compound & symmetry & method & net magnetization [μB/atom] \\
\hline
orthorhombic BaPtGa3 & Cmcm, no. 63 & r²SCAN+rVV10 & 0.00 \\
Ca2CrTaO6 & P21/c & HSE & 0.00 \\
trigonal Ba6AuP & P-31c, no. 163 & r²SCAN & 0.01 \\
cubic VIr & Pm-3m, no. 221 & GGA-PBEsol & 0.79 \\